First-principles data

When tetragonal GaMoRh6 (No. 123) is calculated with DFT (PBEsol), the formation enthalpy is -0.33 eV atom⁻¹.

We ran PET-OMat-S (machine-learned potential) on triclinic AgCu3Pb2S4Se2 (No. 1) and found that its formation enthalpy is -0.22 eV atom⁻¹.

We ran DFT (r2SCAN) on Mo3Rh5 (Amm2) and found that its formation enthalpy is -0.22 eV atom⁻¹.

When triclinic C13H9FN4O4 (No. 2) is calculated with r²SCAN+rVV10, the formation enthalpy is -0.09 eV atom⁻¹.